monoclinic sodium copper sulfide Na<sub>3</sub>Cu<sub>4</sub>S<sub>4</sub> (P2/m) | PBEsol | magnetic moment: 0.00 μB per formula unit
TiVO4 (Pc) | LDA | net moment: 1.00 μB/formula unit
tetragonal hafnium vanadium oxide HfVO<sub>4</sub> (P-4m2) | r2SCAN (remark: another spin order may be lower) | net moment: 1.00 μB/formula unit
hexagonal K<sub>3</sub>Sc<sub>3</sub>PoSe<sub>5</sub> (P-62m) | r2SCAN | net magnetic moment per f.u.: 0.00 μB
rock-salt EuTe | BLYP | total magnetic moment per formula unit: 7.0 μB
monoclinic yttrium bismuth oxide YBiO<sub>4</sub> (P2/c) | r2SCAN | magnetic moment: 0.00 μB/formula unit
ZrFe4SiGe (Cmmm) | HSE06 (remark: another spin order may be lower) | total magnetic moment per formula unit: 11.15 μB
tetragonal lithium mercury rhenium oxide Li<sub>3</sub>Hg<sub>2</sub>Re<sub>3</sub>O<sub>12</sub> (I-4m2) | r2SCAN | magnetic moment per formula unit: 0.00 μB
orthorhombic platinum telluride Pt<sub>2</sub>Te<sub>3</sub> (Pmmn) | r2SCAN+D4 | net moment per formula unit: 0.00 μB
tetragonal iron aluminum germanide FeAl<sub>2</sub>Ge (P4<sub>2</sub>/mnm) | r2SCAN | magnetic moment: 0.99 μB/formula unit
hexagonal KTaW<sub>8</sub>Se<sub>6</sub>S<sub>12</sub> (P6<sub>3</sub>/mmc) | r2SCAN+rVV10 | net moment per formula unit: 0.00 μB
monoclinic scandium carbide ScC (C2/m) | r2SCAN | net magnetic moment per f.u.: 0.00 μB
rhombohedral lanthanum yttrium thorium nitride La<sub>2</sub>YThN<sub>4</sub> (R-3m) | r2SCAN | net moment per formula unit: 0.00 μB
orthorhombic strontium rhodium boride SrRh<sub>2</sub>B<sub>2</sub> (Fddd) | PBE | total magnetic moment: 0.00 μB per formula unit
TmAsSe (P4/nmm) | r2SCAN+rVV10 (remark: 4f moments left out) | net moment: 0.00 μB/formula unit
(PH4)Cl·3HF (P1) | r2SCAN+rVV10 | net magnetic moment per f.u.: 0.00 μB
tetragonal lithium thallium magnesium telluride LiTlMgTe<sub>2</sub> (I-4m2) | r2SCAN+rVV10 | total magnetic moment: 0.00 μB/formula unit
hexagonal Co-Fe compound CoFe (P-6m2) | WC (remark: another spin order may be lower) | total magnetic moment: 3.96 μB per formula unit
Eu<sub>2</sub>O<sub>6</sub>RhTi (No. 12) | r2SCAN | net magnetisation: 13.0 μB per formula unit
hexagonal Pt-Cu compound PtCu (P6<sub>3</sub>/mmc) | revTPSS | magnetic moment: 0.00 μB per formula unit
tetragonal YOBr (P4/nmm) | optB86b-vdW | total magnetic moment: 0.00 μB/formula unit
cubic AlSI (P2<sub>1</sub>3) | r2SCAN | net magnetic moment: 0.00 μB per formula unit
VMoSeTe3 (P3m1) | LDA (remark: another spin order may be lower) | magnetic moment per formula unit: 0.67 μB
Sc5CoNi4 (P4/mmm) | HSE06 (remark: other calculations of this phase find no net moment) | net magnetic moment per f.u.: 2.69 μB